Within r2SCAN+rVV10, amorphous Ti53Al47 oxide (remark: a learned potential made the glass) is found to have a harmonic heat capacity (500 K) of 0.891 J/(g K) and a harmonic heat capacity (600 K) of 0.932 J/(g K).

Co76P17Zr7 glass was studied in r2SCAN (remark: a learned potential made the glass), where its harmonic heat capacity (100 K) equals 0.229 J/(g K), its harmonic heat capacity (150 K) equals 0.314 J/(g K), its harmonic heat capacity (200 K) equals 0.359 J/(g K), its harmonic heat capacity (250 K) equals 0.385 J/(g K), its harmonic heat capacity (300 K) equals 0.401 J/(g K) and its harmonic heat capacity (400 K) equals 0.418 J/(g K).